Computed values

* hexagonal B3N2P (No. 194): LDA unit cell volume 130.7 Å³, number of atoms in the cell 12
* SiI4 (Pa-3): r2SCAN unit cell volume 1864 Å³, number of formula units Z 8, volume per atom 46.59 Å³
* LuMn5Bi6 (P-31m): r2SCAN unit cell volume 308.5 Å³, number of formula units Z 1
* cubic KAl2Ga (No. 216): SCAN unit cell volume 348.6 Å³, number of atoms in the cell 16, volume per atom 21.79 Å³
* hexagonal Ti3C2Si (No. 194): r2SCAN unit cell volume 144.5 Å³, number of atoms in the cell 12
* Rb2V2Br5Cl (Amm2): vdW-DF2 (remark: not the ground state) unit cell volume 637.3 Å³, number of formula units Z 2, volume per atom 31.87 Å³
* cubic ordered MgTe0.25Se0.75 (No. 215): r2SCAN unit cell volume 224.5 Å³, number of atoms in the cell 8, volume per atom 28.06 Å³
* Ga2AlAs3 (P3m1): PBEsol unit cell volume (Z = 1) 136.3 Å³, volume per atom 22.72 Å³
* trigonal LuAlF6 (No. 163): r2SCAN unit cell volume 202.1 Å³, number of formula units Z 2
* Ba3CuAg (C2/m): r²SCAN+rVV10 unit cell volume 822.0 Å³, number of atoms in the cell 20
* tetragonal NdPd2As2 (No. 139): r2SCAN unit cell volume 190.6 Å³, number of formula units Z 2, volume per atom 19.06 Å³
* tetragonal Ba2SrHf3O9 (No. 123): MACE-MPA-0 (machine-learned potential) unit cell volume 219.6 Å³, number of atoms in the cell 15, volume per atom 14.64 Å³
* monoclinic Ir6Pt (No. 12): r2SCAN unit cell volume 200.9 Å³, number of formula units Z 2
* cubic WRu2Zn (No. 225): r2SCAN unit cell volume (16 atoms) 224.5 Å³, volume per atom 14.03 Å³
* orthorhombic Ba2IrO5 (No. 62): r2SCAN unit cell volume 482.6 Å³, number of atoms in the cell 32
* SnGeTe2 (R3m): r²SCAN+rVV10 unit cell volume (hexagonal axes) 354.5 Å³, number of atoms in the cell 12, volume per atom 29.54 Å³
* trigonal Hg6SSe4Te (No. 156): PBEsol unit cell volume (12 atoms) 351.5 Å³, volume per atom 29.29 Å³
* orthorhombic Ca2ZrTiO6 (No. 38): PBE unit cell volume 278.2 Å³, number of formula units Z 2
* hexagonal NiNbP2 (No. 194): HSE06 unit cell volume (8 atoms) 110.3 Å³
* tetragonal PbTiO2S (No. 99): RPBE unit cell volume (5 atoms) 88.38 Å³
* tetragonal LuZr4 (No. 87): PBEsol unit cell volume 229.8 Å³, number of atoms in the cell 10
* tetragonal FeNi3 (No. 123): EAM (force field) (remark: not the ground state) unit cell volume (Z = 1) 44.40 Å³
* SrBr2 (P21/c): r2SCAN unit cell volume 413.3 Å³, number of formula units Z 4
* Y4RuGa (C2/c): r2SCAN unit cell volume 635.8 Å³, number of formula units Z 4
* NaCoNp2O8 (Cmmm): r2SCAN unit cell volume 304.6 Å³, number of atoms in the cell 24, volume per atom 12.69 Å³
* Y6RhPt5 (Immm): r2SCAN unit cell volume 502.8 Å³, number of atoms in the cell 24, volume per atom 20.95 Å³
* monoclinic dititanium trioxide (No. 12): r2SCAN unit cell volume 210.2 Å³, number of atoms in the cell 20, volume per atom 10.51 Å³
* BeBr2 (Ibam): HSE06+D3 unit cell volume 310.6 Å³, number of atoms in the cell 12
* zinc-blende boron monoarsenide: GFN1-xTB (tight binding) unit cell volume 104.5 Å³, number of atoms in the cell 8
* monoclinic HfSn3O8 (No. 10): GAM unit cell volume 152.4 Å³, number of formula units Z 1
* cinnabar-type HgSe (P3221): PET-OMAD-S (machine-learned potential) unit cell volume (6 atoms) 152.0 Å³
* monoclinic KSbTe2 (No. 15): r²SCAN+rVV10 unit cell volume (16 atoms) 622.1 Å³